Computed values

According to band alignment in G0W0 (on r²SCAN's bands), the (100) tetragonal AlGaP₂ surface [P4̄m2] has a surface ionisation energy by G0W0 of 6.43 eV, a surface electron affinity by G0W0 of 3.95 eV, a margin for making hydrogen at pH 7 by G0W0 of 0.08 eV, a margin for making oxygen at pH 7 by G0W0 of 1.18 eV and a limiting margin for splitting neutral water by G0W0 at the most stable face of 0.08 eV.
According to band alignment in G0W0 (on r²SCAN's bands), the (001) face of lithiotantite (LiO₈Ta₃) has a surface ionisation energy by G0W0 of 10.43 eV and a surface electron affinity by G0W0 at the most stable face of 4.79 eV.
At the band alignment in G0W0 (on r²SCAN's bands) level, the (0001) surface of ZrMo2O8 [P-31c] shows a surface ionisation energy by G0W0 of 10.15 eV and a surface electron affinity by G0W0 at the most stable face of 4.96 eV.